Q: What does r²SCAN give for orthorhombic Sc₂ZrAs in Cmcm, No. 63?
A: The average spin moment per Zr atom including induced moments is 0.63 Bohr magnetons.

Q: What does r²SCAN give for tetragonal CrCo₂Ru in P4/mmm, No. 123?
A: The average spin moment per Cr atom including induced moments is 2.38 Bohr magnetons and the average spin moment per Co atom including induced moments is 1.97 Bohr magnetons.

Q: What does r2SCAN+U give for orthorhombic Pb₅MnSb₂O₁₁ in Cmcm, No. 63?
A: The average spin moment per Mn atom including induced moments is 5 Bohr magnetons.

Q: What does r2SCAN+rVV10 give for hexagonal GdHBr₂ in P6₃/mmc, No. 194?
A: The average spin moment per Gd atom including induced moments is 7 Bohr magnetons.

Task: estimate the r2SCAN+U result for K2Ce2CoO6 in C2/m.
Answer: average spin moment per Co atom including induced moments 3 Bohr magnetons

Task: estimate the r2SCAN+U result for triclinic NiGa(BO₃)₂ in P-1, No. 2.
Answer: average spin moment per Ni atom including induced moments 1 Bohr magnetons

Task: estimate the r²SCAN result for cubic Mg₃MnS₄ in P-43m, No. 215.
Answer: average spin moment per Mn atom including induced moments 5 Bohr magnetons

Task: estimate the r2SCAN+U result for trigonal AgNiInF₆ in P-31c, No. 163.
Answer: average spin moment per Ni atom including induced moments 2 Bohr magnetons

Q: What does r2SCAN+U give for CaLaFeTaO6 in Pc?
A: The average spin moment per Fe atom including induced moments is 4 Bohr magnetons.

Task: estimate the r²SCAN result for tetragonal TiVIn₂ in P4/mmm, No. 123.
Answer: average spin moment per V atom including induced moments 2.23 Bohr magnetons

Q: What does r²SCAN give for trigonal Sr₃CoRu₂O₉ in P-3m1, No. 164?
A: The average spin moment per Co atom including induced moments is 3.08 Bohr magnetons and the average spin moment per Ru atom including induced moments is 2.7 Bohr magnetons.

Task: estimate the r²SCAN result for tetragonal CaMg₆MnO₈ in P4/mmm, No. 123.
Answer: average spin moment per Mn atom including induced moments 4.93 Bohr magnetons

Q: What does r2SCAN+U+rVV10 give for trigonal TlCaMnCl₆ in P-3, No. 147?
A: The average spin moment per Mn atom including induced moments is 5 Bohr magnetons.

Task: estimate the r2SCAN+U result for monoclinic Ba₃Mn₂NbO₉ in C2/m, No. 12.
Answer: average spin moment per Mn atom including induced moments 3.5 Bohr magnetons

Q: What does r2SCAN+U give for trigonal NaScVCl₆ in P-31c, No. 163?
A: The average spin moment per V atom including induced moments is 3 Bohr magnetons.

Q: What does r²SCAN give for trigonal Sr₃Ta₂MoO₉ in P-3m1, No. 164?
A: The average spin moment per Mo atom including induced moments is 1.99 Bohr magnetons.

Q: What does r2SCAN+U give for tetragonal Rb₂EuMgBi₂ in P-4m2, No. 115?
A: The average spin moment per Eu atom including induced moments is 6.98 Bohr magnetons.

Task: estimate the r²SCAN result for hexagonal Ba₃Fe₂IrO₉ in P6₃mc, No. 186.
Answer: average spin moment per Ir atom including induced moments 2.82 Bohr magnetons

Q: What does r²SCAN give for monoclinic TlNi(SO₄)₂ in C2/m, No. 12?
A: The average spin moment per Ni atom including induced moments is 1 Bohr magnetons.

Q: What does r2SCAN+rVV10 give for Mn2Zr3Se8 in C2/m?
A: The average spin moment per Mn atom including induced moments is 5 Bohr magnetons.

Q: What does r²SCAN give for TlMnTc2O8 in C2/m?
A: The average spin moment per Mn atom including induced moments is 3.99 Bohr magnetons.

Task: estimate the r2SCAN+rVV10 result for triclinic KGdCl₄ in P-1, No. 2.
Answer: average spin moment per Gd atom including induced moments 7 Bohr magnetons

Task: estimate the r²SCAN result for rhombohedral SrRhF₆ in R-3, No. 148.
Answer: average spin moment per Rh atom including induced moments 1 Bohr magnetons

Task: estimate the r2SCAN+rVV10 result for monoclinic C₆H₆MnN₄S₂ in P2₁/c, No. 14.
Answer: average spin moment per Mn atom including induced moments 5 Bohr magnetons